Simulation summary

formula & space group & method & remark & result \\
\hline
Cs$_{2}$BrCl & P4/mmm & revPBE+D3 & - & volume of the conventional unit cell 165.7 Å³; number of formula units Z 1; volume per atom 41.44 Å³ \\
LaScS3 & P3m1 & GGA-PBEsol & - & volume of the conventional unit cell (5 atoms) 111.5 Å³ \\
AlCoFe$_{2}$C & P4/mmm & HSE & doubtful & volume of the conventional unit cell 55.72 Å³; number of formula units Z 1 \\
C$_{6}$Br$_{6}$ & P2$_{1}$/c & rVV10 & - & volume of the conventional unit cell 509.8 Å³; number of atoms in the cell 24 \\